Calculated properties

Formula & Symmetry & Method & Result \\
\hline
Sc3AuBe3Si2 & P-62m & DFT (r2SCAN) & unit cell volume 135.7 Å³; number of atoms in the cell 9 \\
monoclinic In3GaN4 & Pm, monoclinic & GFN1-xTB (tight binding) & unit-cell volume (16 atoms) 257.3 Å³ \\
orthorhombic Sr5In2Bi6 & Pbam, orthorhombic & r²SCAN+rVV10 & cell volume 919.9 Å³; number of atoms in the cell 26; volume per atom 35.38 Å³ \\
rhombohedral MgSn4Se5 & R-3m, rhombohedral & r²SCAN+rVV10 & unit cell volume (hexagonal axes) 770.7 Å³; number of formula units Z 3; volume per atom 25.69 Å³ \\
monoclinic La2RhIr & P21/m, monoclinic & DFT (r2SCAN) & cell volume (Z = 2) 189.9 Å³ \\
monoclinic Hg3ZnS2Te2 & Cm, monoclinic & DFT (r2SCAN) & cell volume V (16 atoms) 458.4 Å³ \\
Be2MnO3 & Pca21 & r²SCAN+U+rVV10 & cell volume 207.4 Å³; number of formula units Z 4 \\
AgPt2SeS2 & C2/m & r²SCAN+rVV10 & conventional cell volume 455.5 Å³; number of formula units Z 4 \\
monoclinic ScAl2Ga2N5 & C2, monoclinic & MACE-MPA-0 (machine-learned potential) & unit cell volume 471.0 Å³; number of atoms in the cell 40 \\
Bi3TaO7 & C2221 & hybrid DFT (HSE06) & unit cell volume (44 atoms) 653.0 Å³ \\
Al2AsSb & P-4m2 & r²SCAN+D3(BJ) & cell volume V (4 atoms) 102.9 Å³ \\
tetragonal Ca5Mg4In & P4/m, tetragonal & DFT (r2SCAN) & volume of the unit cell (Z = 1) 305.6 Å³ \\
monoclinic In5GaAl2As8 & Pm, monoclinic & DFT (PBEsol) & unit cell volume 416.9 Å³; number of formula units Z 1 \\
CoOs & P4/mmm & DFT (r2SCAN) & cell volume (2 atoms) 24.76 Å³ \\
ZrTi7Au2Ag2 & I4mm & DFT (r2SCAN) & volume of the conventional unit cell 421.9 Å³; number of formula units Z 2; volume per atom 17.58 Å³ \\
HfGe2SiO8 & P3 & DFT (PBE) & unit cell volume (Z = 1) 239.0 Å³ \\
orthorhombic SnSi2O6 & C222, orthorhombic & rigid-ion Morse (force field) & cell volume V 302.6 Å³; number of formula units Z 2; volume per atom 16.81 Å³ \\
rock-salt TlCl & Fm-3m & DFT (PBEsol) & unit cell volume (8 atoms) 253.4 Å³; volume per atom 31.67 Å³ \\
Bi2O2Se & I4/mmm & DFT (PBEsol) & cell volume 182.5 Å³; number of atoms in the cell 10; volume per atom 18.25 Å³ \\
orthorhombic KIO2F2 & Pca21, orthorhombic & r²SCAN+rVV10 & unit cell volume (Z = 4) 404.4 Å³ \\
tetragonal MgHgS2 & I-42d, tetragonal & r²SCAN-L & unit cell volume 389.0 Å³; number of formula units Z 4; volume per atom 24.31 Å³ \\
hexagonal LaMgGa & P-62m, hexagonal & r²SCAN+rVV10 & unit cell volume 227.8 Å³; number of atoms in the cell 9; volume per atom 25.31 Å³ \\
triclinic Ir2O3 & P-1, triclinic & DFT (r2SCAN) & cell volume V (60 atoms) 661.8 Å³ \\
trigonal La3Cd2Hg & P-3m1, trigonal & DFT (r2SCAN) & unit cell volume 180.3 Å³; number of atoms in the cell 6 \\
hexagonal Ba2AuCuP2 & P-6m2, hexagonal & DFT-LDA & unit-cell volume 139.5 Å³; number of formula units Z 1 \\
orthorhombic WS2 & Pmn21, orthorhombic & rVV10 & cell volume V 228.1 Å³; number of formula units Z 4 \\
orthorhombic Co3Ni3Cd2C2 & Pmmm, orthorhombic & MACE-MPA-0 (machine-learned potential) & unit cell volume (10 atoms) 113.9 Å³ \\
KrF3 & P21/c & HSE06+D3(BJ) & volume of the conventional unit cell 282.6 Å³; number of atoms in the cell 16 \\
tetragonal CuHg2AlSe4 & I-4, tetragonal & B3PW91 & unit cell volume 409.4 Å³; number of atoms in the cell 16 \\
monoclinic Cu2MgSnSSe3 & Cm, monoclinic & r²SCAN+rVV10 & unit cell volume (16 atoms) 364.9 Å³ \\
monoclinic SO2 & Cc, monoclinic & r²SCAN+D3(BJ) & unit cell volume 429.0 Å³; number of atoms in the cell 24 \\
monoclinic NaLi2PaS4 & P2/m, monoclinic & DFT (r2SCAN) & unit-cell volume (8 atoms) 163.5 Å³; volume per atom 20.44 Å³ \\